## AlFN2O6 (C2/c)
r2SCAN+rVV10 results
D_calc: 2.28 g/cc
E_hull (compound itself excluded from the hull): 20 meV per atom
E_coh: 4.34 eV per atom

## C30H36Br2N2O4 (P-1), at 1.5 GPa
r2SCAN+D3(BJ) results
D_calc: 1.754 g/cc
average nearest-neighbour interatomic distance: 1.167 Å
shortest bond length from Br to its first coordination sphere: 1.884 Å
longest Br bond length in the first coordination shell: 1.884 Å
dilatation ΔV/V: -9.943 %

## B2Co5FeTa2 (P4/mbm)
r2SCAN results
D_calc: 11.21 g/cc
E_hull (compound itself excluded from the hull): 50 meV per atom
E_coh: 6.02 eV per atom
electronic DOS g(E_F): 0.43 per eV per atom

## BeMgTe2 (P63mc)
r2SCAN+rVV10 results
D_calc: 4.74 g/cc
E_hull (compound itself excluded from the hull): 140 meV per atom
E_coh: 3.28 eV per atom

## marcasite-type RuP2 (Pnnm)
r2SCAN results
D_calc: 6.19 g/cc
E_hull (compound itself excluded from the hull): -76 meV per atom
E_coh: 5.05 eV per atom
measured: density 6.256 g/cm³ (loellingite, 298 K)

## InSe3Te (P21/m)
r2SCAN+rVV10 results
D_calc: 5.72 g/cc

## N2Pt2Zr3 (R-3m)
r2SCAN results
D_calc: 10.89 g/cc
E_coh: 6.76 eV per atom
electronic DOS g(E_F): 0.296 per eV per atom

## melilite-type O7Si2Sr2Zn
r2SCAN results
D_calc: 4.10 g/cc
E_hull (compound itself excluded from the hull): -22 meV per atom
E_coh: 5.88 eV per atom

## CaRuSb2Te6 (Pmc21)
r2SCAN+rVV10 results
D_calc: 6.38 g/cc
E_hull (compound itself excluded from the hull): 91 meV per atom
E_coh: 3.43 eV per atom
electronic DOS g(E_F): 0.07 per eV per atom

## Cu24Fe2O15 (C2)
r2SCAN+U results
D_calc: 5.75 g/cc
E_hull (compound itself excluded from the hull): 35 meV per atom

## amorphous Ge22Te78
a learned potential results
mass density ρ_m: 5.371 g/cc
atomic number density: 28.00 atoms/nm³
MCN: 2.621

## Cu2NiSiO6 (R3)
r2SCAN+U results
D_calc: 5.69 g/cc
E_hull (compound itself excluded from the hull): 150 meV per atom

## Gd3Ni2Pb (Pmmn)
r2SCAN results
D_calc: 8.86 g/cc
E_hull (compound itself excluded from the hull): 145 meV per atom
E_coh: 4.38 eV per atom
electronic DOS g(E_F): 0.47 per eV per atom

## Fe6InLaPd2Sb24 (R-3)
r2SCAN results
D_calc: 7.91 g/cc
E_coh: 3.18 eV per atom

## CrFe2S4 (P-1)
PBEsol results
remark: doubtful
D_calc: 5.343 g/cc
average nearest-neighbour interatomic distance: 2.210 Å
length of lattice vector a: 3.206 Å
lattice parameter b: 5.648 Å
unit-cell parameter c: 5.832 Å
mean distance d_avg of the 9 nearest atoms from the Fe site: 2.447 Å

## cobalt-aluminum-boron amorphous alloy (60 at.% Co, 11 at.% Al and 29 at.% B)
r2SCAN results
remark: a learned potential made the glass
material density: 7.28 g/cc

## CuInTe2 (I-42d)
r2SCAN+rVV10 results
D_calc: 6.03 g/cc
E_hull (compound itself excluded from the hull): -29 meV per atom
E_coh: 3.26 eV per atom
measured: density 6.1 g/cm³ (chalcopyrite), cohesive energy 2.78 eV per atom (heat of atomization)

## a-Si29.5Al7.6Sr2.8O34.3N25.9
r2SCAN+rVV10 results
remark: a learned potential made the glass
material density: 2.923 g/cc
Young's modulus of elasticity: 135.394 GPa
mean cationic coordination number ⟨CN⟩: 4.234
average bond distance: 1.823 Å
energy of formation from the elements: -2.142 eV per atom

## BaMg4Tl2 (P42/mnm)
r2SCAN results
D_calc: 5.52 g/cc
E_hull (compound itself excluded from the hull): 26 meV per atom
E_coh: 2.09 eV per atom
electronic DOS g(E_F): 0.60 per eV per atom

## InS6Sc3 (C2)
r2SCAN results
D_calc: 3.36 g/cc
E_hull (compound itself excluded from the hull): 33 meV per atom
E_coh: 5.03 eV per atom

## HfPtSTe5Zr (Cm)
r2SCAN+rVV10 results
D_calc: 7.365 g/cc
average nearest-neighbour interatomic distance: 2.655 Å
length of lattice vector a: 15.64 Å
lattice parameter b: 3.911 Å
unit-cell parameter c: 8.782 Å
lattice angle β of the conventional cell: 107.7 degrees

## GeHf2Ni9 (P4/mmm)
r2SCAN results
D_calc: 10.98 g/cc
E_hull (compound itself excluded from the hull): 20 meV per atom
E_coh: 5.27 eV per atom
electronic DOS g(E_F): 0.16 per eV per atom

## Sc4MgP4S (I4/mmm)
r2SCAN results
D_calc: 3.20 g/cc
E_hull (compound itself excluded from the hull): 31 meV per atom
E_coh: 5.09 eV per atom
electronic DOS g(E_F): 0.07 per eV per atom

## a-La-Zr-Y-Ta-O (cation ratio La:Zr:Y:Ta = 31:31:20:18)
r2SCAN+rVV10 results
remark: a learned potential made the glass
material density: 6.21 g/cc

## PtTe4Ti (P2/m)
r2SCAN results
D_calc: 7.20 g/cc
E_coh: 3.78 eV per atom
electronic DOS g(E_F): 0.437 per eV per atom

## Al5CuO8 (F-43m)
r2SCAN results
D_calc: 4.20 g/cc
E_hull (compound itself excluded from the hull): 115 meV per atom
E_coh: 6.09 eV per atom

## B2CuLa2NiRh4 (I4/mmm)
r2SCAN results
D_calc: 9.148 g/cc
average nearest-neighbour interatomic distance: 2.269 Å
length of lattice vector a: 6.042 Å
unit-cell parameter c: 8.287 Å
mean distance d_avg of the 2 nearest atoms from the Cu site: 2.117 Å

## BiGdTe3 (R3m)
r2SCAN results
D_calc: 6.88 g/cc
E_hull (compound itself excluded from the hull): 31 meV per atom
E_coh: 3.56 eV per atom

## SrMgHf2O6 (P42/nmc)
r2SCAN results
D_calc: 7.54 g/cc
E_coh: 6.83 eV per atom

## Mo4O11Y4 (Pbam)
r2SCAN results
D_calc: 6.36 g/cc
E_hull (compound itself excluded from the hull): -43 meV per atom
E_coh: 6.65 eV per atom

## a-Zr-Ti-Bi-O (cation ratio Zr:Ti:Bi = 50:33:17)
r2SCAN+rVV10 results
remark: a learned potential made the glass
material density: 5.76 g/cc

## Au2Hf2O5 (P21/c)
r2SCAN results
D_calc: 11.80 g/cc
E_hull (compound itself excluded from the hull): 117 meV per atom
E_coh: 6.20 eV per atom
electronic DOS g(E_F): 0.18 per eV per atom